Computed values

crystal	space group	functional	result
MnAmO3	Pnma	r2SCAN+U	electronic DOS at the Fermi energy 0.066 per eV per atom
LaPd2Sb2	I4/mmm	DFT-r2SCAN	number of 5d electrons per lanthanum atom in filled states 2.1; E_F-referenced center of mass of the occupied La 5d partial DOS -2.45 eV; number of 4f electrons per lanthanum atom in filled states 0.2; E_F-referenced center of mass of the occupied La 4f partial DOS -1.66 eV; number of 4d electrons per palladium atom in filled states 9.4; E_F-referenced center of mass of the occupied Pd 4d partial DOS -3.38 eV